formula; symmetry; system; method; remark; calculated energy band gap [eV]; lab value
Na3OI; P63/mmc; -; HSE06 hybrid DFT; -; 1.59; -
K4TiMn2Sb4; I-42m; -; r2SCAN+rVV10; -; 0.58; -
Ba3Sc2O5Cl2; I4/mmm; -; HSE06 hybrid DFT; -; 5.19; -
CoTiSb2O6; I-42d; -; r2SCAN+U; -; 2.89; -
RbTe4; P21/c; -; HSE06 hybrid DFT; -; 0.48; -
YOBr; R-3m; -; r2SCAN+D4; -; 4.10; -
TaS2; -; two-dimensional structure; optB88-vdW; -; 0.00; -
Cs2HgO2; I4/mmm; -; HSE06 hybrid DFT; -; 3.51; -
tetragonal BaTiO3; P4mm; at 5 GPa; HSE06 hybrid DFT; -; 3.24; BaTiO3 (perovskite, P4mm) at ambient pressure: band gap 3.22 eV
Li2Zr(CN2)3; R-3c; -; HSE06 hybrid DFT; -; 3.45; -
Y2HfO5; Cmcm; -; HSE06 hybrid DFT; -; 5.82; -
NaPr2RuO6; P21/c; -; HSE06 hybrid DFT; 4f levels left out; 2.76; -
Sm3B2N4; Immm; -; DFT (PBE); 4f levels left out; 0.00; -
Li4Ba3SrF12; Im-3m; -; HSE06 hybrid DFT; -; 8.90; -
Na6SeI; Amm2; -; r2SCAN+rVV10; -; 0.00; -
K2AgSb; Cmcm; -; HSE06 hybrid DFT; -; 1.68; -